Calculated properties

According to GGA-PBE, TaSi$_2$ (No. 139) has a unit cell volume (Z = 2) of 88.56 Å³.
According to PBE+D3(BJ), InTe (C2/m) has a unit cell volume (Z = 4) of 241.9 Å³.
At the r²SCAN level, FeCo$_2$In$_4$ (No. 139) (remark: doubtful: the run may have ended in a false, metastable or unconverged electronic or spin state) shows a unit cell volume (Z = 2) of 246.3 Å³.
At the r2SCAN+rVV10 level, Ag$_2$CdSnTe$_3$Se (No. 8) shows a unit cell volume of 508.0 Å³ and a number of atoms in the cell of 16.
At the r²SCAN level, TiPt (No. 166) shows a unit cell volume (hexagonal axes, 6 atoms) of 94.78 Å³.
According to Stillinger-Weber (force field), Zn$_5$SeTe$_4$ (No. 119) has a unit cell volume of 544.4 Å³ and a number of atoms in the cell of 20.
According to r2SCAN+rVV10, Mg$_3$SbN (No. 221) has a unit cell volume (5 atoms) of 81.40 Å³.
According to optB86b-vdW, SiBr3 (R-3) has a unit cell volume (hexagonal axes) of 795.4 Å³ and a number of atoms in the cell of 24.